Simulation summary

crystal; space group; functional; result
Mg₂CdZnO₄; P4̄2m, No. 111; r2SCAN+D3(BJ)-ATM; volume of the unit cell (8 atoms) 101.8 Å³
Ta₂Sn₃S₆Se₄; P3m1, No. 156; r2SCAN+rVV10; "volume of the unit cell (15 atoms) 342.0 Å³; volume per atom 22.80 Å³"
NaLi2In3Rh4F24; R-3; r2SCAN meta-GGA; volume of the unit cell (hexagonal axes, Z = 3) 1291 Å³
gamma-dimagnesium silicate; -; PET-MAD-S 1.6 (machine-learned potential); "volume of the unit cell (Z = 8) 523.8 Å³; volume per atom 9.354 Å³"
Fe₂NiB; Pnma, No. 62; DFT (PBE); "volume of the unit cell 155.0 Å³; number of atoms in the cell 16; volume per atom 9.690 Å³"
MoW₃; Fm3̄m, No. 225; LAK; "volume of the unit cell 259.2 Å³; number of formula units Z 4; volume per atom 16.20 Å³"
ZrPtGe; F-43m; DFT (PBE); "volume of the unit cell 239.0 Å³; number of atoms in the cell 12"
Lu₂AsTe; P3̄m1, No. 164; PET-OMAD-S (machine-learned potential); "volume of the unit cell 399.8 Å³; number of atoms in the cell 16"